Crystal & Space group & Theory & Result \\
\hline
Cd$_6$HgTe$_7$ & R3m & PET-OMat-S (machine-learned potential) & unit cell volume (hexagonal axes, 42 atoms) 1531 Å³; volume per atom 36.46 Å³ \\
rock-salt ScAs & Fm-3m & MACE-MPA-0 (machine-learned potential) & unit cell volume (Z = 4) 165.6 Å³ \\
O$_6$SnSr$_2$Zr & P4mm & rigid-ion Morse (force field) & unit cell volume 139.5 Å³; number of formula units Z 1; volume per atom 13.95 Å³ \\
zinc-blende BN & - & r²SCAN & unit cell volume (8 atoms) 47.04 Å³ \\
N$_3$O$_2$Sc$_5$ & Immm & r²SCAN & unit cell volume 224.4 Å³; number of atoms in the cell 20; volume per atom 11.22 Å³ \\
Ni$_2$RhRu & I$\bar{4}$m2 & PET-OMat-S (machine-learned potential) & unit cell volume 98.78 Å³; number of formula units Z 2 \\
AlGaInSb$_3$ & P3m1 & r²SCAN & unit cell volume (Z = 1) 187.0 Å³ \\
cubic double perovskite Ba$_2$MgO$_6$W & - & HSE & unit cell volume 531.5 Å³; number of formula units Z 4; volume per atom 13.29 Å³ \\
AlAuTi & Cmcm & r2SCAN+SOC & unit cell volume (12 atoms) 193.6 Å³; volume per atom 16.13 Å³ \\
AgInOS & P2/m & r²SCAN & unit cell volume (Z = 2) 141.2 Å³; volume per atom 17.65 Å³ \\
orthorhombic CaO$_3$Zr & - & r²SCAN & unit cell volume 259.2 Å³; number of atoms in the cell 20 \\
O$_3$Rb$_2$Sn$_2$ & R$\bar{3}$m & MACE-MPA-0 (machine-learned potential) & unit cell volume (hexagonal axes) 533.0 Å³; number of atoms in the cell 21; volume per atom 25.38 Å³ \\
ε-Ag$_3$Sn & - & r2SCAN-L & unit cell volume 154.4 Å³; number of formula units Z 2 \\
fluorite-type O$_2$Sn & Fm$\bar{3}$m & AM05+SOC & unit cell volume (Z = 4) 130.9 Å³ \\
GaIn$_3$Sb$_4$ & R3m & GGA-PBE & unit cell volume (hexagonal axes) 1676 Å³; number of formula units Z 6; volume per atom 34.92 Å³ \\
InMg$_2$Rh$_4$Ti & P4/mmm & PET-OMat-S (machine-learned potential) & unit cell volume (Z = 1) 123.4 Å³; volume per atom 15.43 Å³ \\
clausthalite (PbSe) & - & PET-OMAD-S (machine-learned potential) & unit cell volume (Z = 4) 227.5 Å³; volume per atom 28.43 Å³ \\
In$_2$MgTi & P4/mmm & r²SCAN & unit cell volume (Z = 1) 81.00 Å³ \\
GaPO4 & I-4 & SevenNet-l3i5 (machine-learned potential) & unit cell volume (Z = 2) 187.4 Å³ \\
zinc-blende HgTe & - & r²SCAN & unit cell volume 284.1 Å³; number of formula units Z 4 \\
GaSb & - & GGA-PBE & unit cell volume (Z = 4) 240.6 Å³ \\
KB3O5 & P21/c & r2SCAN+rVV10 & unit cell volume (Z = 4) 389.2 Å³ \\
SnGeTe2 & C2/m & r²SCAN & unit cell volume 712.5 Å³; number of formula units Z 6 \\
Ir3Sn7 & Im-3m & r²SCAN & unit cell volume 838.0 Å³; number of formula units Z 4 \\